Simulation summary

When rhombohedral CdSnO3 (cadmium tin oxide) in R-3c is calculated with DFT (r2SCAN), the volume of the unit cell (hexagonal axes) is 369.2 Å³ and the number of atoms in the cell is 30.
When tetragonal LaRu2Ge2 (lanthanum ruthenium germanide) in I4/mmm is calculated with DFT-PBEsol, the volume of the unit cell is 183.2 Å³ and the number of formula units Z is 2.
When Sr4TiN4 in P-43m is calculated with HSEsol, the volume of the unit cell (Z = 1) is 154.8 Å³.
We ran DFT-PBEsol on Hf5TiFe4Ni2 in I4/mmm and found that its volume of the unit cell is 352.4 Å³ and its number of atoms in the cell is 24.
We ran DFT-PBE on orthorhombic HfZr3O8 (hafnium zirconium oxide) in Pmm2 and found that its volume of the unit cell is 138.0 Å³, its number of formula units Z is 1 and its volume per atom is 11.50 Å³.
We ran DFT-PBEsol on tetragonal Pb2TiZrO6 (lead titanium zirconium oxide) in I4mm and found that its volume of the unit cell is 266.5 Å³ and its number of formula units Z is 2.
We ran vdW-DF3-opt2 on triclinic PtSe2Cl6 in P-1 and found that its volume of the unit cell is 235.6 Å³ and its number of formula units Z is 1.
When orthorhombic (N2H5)(H2PO4) in P212121 is calculated with r2SCAN+rVV10, the volume of the unit cell is 449.7 Å³, the number of formula units Z is 4 and the volume per atom is 8.030 Å³.
When cubic CoTiF6 (cobalt titanium fluoride) in Fm-3m is calculated with DFT (r2SCAN) (remark: not the ground state), the volume of the unit cell is 462.3 Å³ and the number of formula units Z is 4.
We ran MACE-MPA-0 (machine-learned potential) on hexagonal intermetallic Li2Pt in P63/mmc and found that its volume of the unit cell is 82.16 Å³ and its number of formula units Z is 2.
We ran r2SCAN+U on monoclinic Ba3Cr2O8 (barium chromium oxide) in Cc and found that its volume of the unit cell is 815.9 Å³ and its number of formula units Z is 4.
When tetragonal WMoS6 (tungsten molybdenum sulfide) in P4mm is calculated with PET-OMAD-S (machine-learned potential), the volume of the unit cell is 227.0 Å³ and the number of formula units Z is 1.
When TaNb2N3 in Amm2 is calculated with DFT (r2SCAN), the volume of the unit cell (12 atoms) is 130.2 Å³.
We ran DFT (r2SCAN) on monoclinic Mg2Te3O in P21 and found that its volume of the unit cell (Z = 2) is 338.0 Å³.
We ran DFT (r2SCAN) on cubic Sc6Zr2N7 (scandium zirconium nitride) in Fm-3m and found that its volume of the unit cell is 741.6 Å³, its number of formula units Z is 4 and its volume per atom is 12.36 Å³.
We ran DFT (r2SCAN) on talc-1A (Mg3Si4O10(OH)2) and found that its volume of the unit cell is 228.1 Å³ and its number of atoms in the cell is 21.